DFT results

* fcc Co: EAM (force field) cell volume V (4 atoms) 44.69 Å³, volume per atom 11.17 Å³
* Ga2Al3As5 (Cm): PET-OMAD-S (machine-learned potential) unit cell volume 456.9 Å³, number of formula units Z 2
* MnNiCo2 (P4mm): PET-OMat-S (machine-learned potential) unit-cell volume (8 atoms) 86.70 Å³
* Rh5B2 (C2/m): DFT-r2SCAN cell volume 164.4 Å³, number of formula units Z 2